Formula & Space group & Theory & Conventional cell volume (Z = 2) [Å³] & Volume per atom [Å³] \\
\hline
Sr6TeS4Se & C2/m & HSE & 713.0 & 29.71 \\